NaIn3 (I4/mmm) | PBEsol | formation energy: -0.09 eV per atom
Hg3Mg3Se5Te (P3m1, no. 156) | CAM-B3LYP | computed lowest direct band-gap energy E_dir: 3.177 eV
Ti3BrCl7 (P1, no. 1) | r2SCAN+U+rVV10 shifted to the HSE06 gap | computed E_onset − Eg: 0.02 eV | direct absorption onset at α = 10 μm⁻¹: 1.55 eV | α_direct at λ = 589 nm: 1.2 per μm | limiting efficiency of a 0.5-micrometre-thick solar cell based on the direct absorption spectrum: 23.0 %
Ag6Al (R-3, no. 148) | r2SCAN | ε2 at 0.5 eV excluding the intraband (Drude) term: 56 | ε2 at 0.75 eV excluding the intraband (Drude) term: 46 | ε2 at 1 eV excluding the intraband (Drude) term: 19 | ε2 at 1.25 eV excluding the intraband (Drude) term: 9.5 | ε2 at 1.5 eV excluding the intraband (Drude) term: 5.7 | ε2 at 2 eV excluding the intraband (Drude) term: 2.7